First-principles data

Within r²SCAN+rVV10, Rb₂ZrAs₂S₆ in P3̄ is found to have a phonon contribution to the entropy (T = 50 K) of 64 J/(mol K), a phonon contribution to the entropy (T = 100 K) of 155 J/(mol K), a phonon contribution to the entropy (T = 200 K) of 296 J/(mol K), a phonon contribution to the entropy (T = 298 K) of 393 J/(mol K), a phonon contribution to the entropy (T = 600 K) of 576 J/(mol K) and a phonon contribution to the entropy (T = 1000 K) of 715 J/(mol K).